Simulation summary

When Mn3O4F2 (P1) is calculated with r²SCAN+U shifted to the HSE06 gap, the calculated excess of the optical onset over the energy gap is 0.29 eV, the direct absorption onset at α = 10 μm⁻¹ is 1.83 eV, the linear absorption coefficient (direct transitions, 589 nm) is 12 per μm and the limiting efficiency of a 0.5-micrometre-thick solar cell based on the direct absorption spectrum is 22.7 %.
When CeSnBr₆ (C2/m) is calculated with r²SCAN+rVV10 shifted to the HSE06 gap, the calculated excess of the optical onset over the energy gap is 0.41 eV, the direct absorption onset at α = 10 μm⁻¹ is 1.77 eV, the linear absorption coefficient (direct transitions, 589 nm) is 32 per μm and the limiting efficiency of a 0.5-micrometre-thick solar cell based on the direct absorption spectrum is 20.2 %.
When ZrTiCo₂Sb₂ (Pm) is calculated with r²SCAN shifted to the HSE06 gap, the calculated excess of the optical onset over the energy gap is 0.56 eV, the direct absorption onset at α = 10 μm⁻¹ is 2.18 eV, the linear absorption coefficient (direct transitions, 589 nm) is 2.8 per μm and the limiting efficiency of a 0.5-micrometre-thick solar cell based on the direct absorption spectrum is 17.4 %.
We ran r²SCAN+U shifted to the HSE06 gap on Sr₂YbMoO₆ (P2₁/c) and found that its calculated excess of the optical onset over the energy gap is 0.12 eV, its direct absorption onset at α = 10 μm⁻¹ is 1.45 eV, its linear absorption coefficient (direct transitions, 589 nm) is 1.8 per μm and its limiting efficiency of a 0.5-micrometre-thick solar cell based on the direct absorption spectrum is 25.6 %.
When MgHg₃Te₄ (I4̄2m) is calculated with r²SCAN+rVV10 shifted to the HSE06 gap, the calculated excess of the optical onset over the energy gap is 0.04 eV, the direct absorption onset at α = 10 μm⁻¹ is 2.09 eV, the linear absorption coefficient (direct transitions, 589 nm) is 10 per μm and the limiting efficiency of a 0.5-micrometre-thick solar cell based on the direct absorption spectrum is 24.7 %.
We ran r²SCAN shifted to the HSE06 gap on KNa₇Pb₂O₇ (P2₁/c) and found that its calculated excess of the optical onset over the energy gap is 0.12 eV, its direct absorption onset at α = 10 μm⁻¹ is 3.54 eV, its linear absorption coefficient (direct transitions, 589 nm) is 1.6 per μm and its limiting efficiency of a 0.5-micrometre-thick solar cell based on the direct absorption spectrum is 20.5 %.
When CaSF (Cmce) is calculated with r²SCAN shifted to the HSE06 gap, the calculated excess of the optical onset over the energy gap is 0.89 eV, the direct absorption onset at α = 10 μm⁻¹ is 4.77 eV, the linear absorption coefficient (direct transitions, 589 nm) is 0.00 per μm and the limiting efficiency of a 0.5-micrometre-thick solar cell based on the direct absorption spectrum is 1.4 %.
We ran r²SCAN+rVV10 shifted to the HSE06 gap on CsGdTeS (P6̄m2) and found that its calculated excess of the optical onset over the energy gap is 0.55 eV, its direct absorption onset at α = 10 μm⁻¹ is 2.70 eV, its linear absorption coefficient (direct transitions, 589 nm) is 0.25 per μm and its limiting efficiency of a 0.5-micrometre-thick solar cell based on the direct absorption spectrum is 13.4 %.